First-principles data

the Ti₃AlN(100)/Mg₂SiO₄(101) interface was studied in r²SCAN+rVV10 (remark: this method failed a lab check: work of separation), where its W_sep equals 1.54 J m-2.
the SrTe(100)/BaSe(100) interface was studied in r²SCAN+rVV10, where its W_sep equals 0.847 J m-2, its shortest distance across the interface equals 3.23 Å and its interfacial dipole energy equals 0.653 eV.
the CdSnP₂(101)/ZnGeAs₂(101) interface, fit 3 was studied in r²SCAN+rVV10, where its W_sep equals 1.74 J m-2 and its minimum film–substrate interatomic distance equals 2.32 Å.
Within r²SCAN+rVV10, the Ni₂Si(100)/MoSi₂(001) interface is found to have a W_sep of 4.28 J m-2, a shortest distance across the interface of 2.18 Å and a contact potential difference Φ(Ni₂Si) − Φ(MoSi₂) of -0.02 eV.